Simulation summary

formula  symmetry  case  theory  theoretical band gap [eV]  lab value
monoclinic NaUBr5  #15  -  HSE06  3.20  -
rhombohedral ordered Mg0.5Zn0.5O  #160  under biaxial strain of +2% in the (0001) plane  HSE06@PBE  3.38  Mg0.5Zn0.5O (alloy): band gap = 4.5 eV (film, metastable solid solution)
hexagonal ScHf2Ti3  #189  -  r2SCAN  0.00  -
rhombohedral LiLa2FeO6  #148  -  HSE06  2.78  -
monoclinic LaY2ScBi4  #10  -  HSE06  0.00  -
Sc2CPo  P63/mmc  -  HSE06  0.00  -
CaPtGe  P21/c  (001) surface, 3.5 Å film  HSE06  0.00  -
monoclinic BiGaO3  #8  -  r2SCAN  2.67  -
orthorhombic C3H3O2Br  #36  -  r2SCAN+rVV10  3.18  -
tetragonal PbTe3  #123  fixed SnTe3 cell  LDA  0.00  -
trigonal BaSrMg4N4  #164  -  r2SCAN  1.35  -
Ca2ZnCuO4  Cmmm  -  PBEsol  0.00  -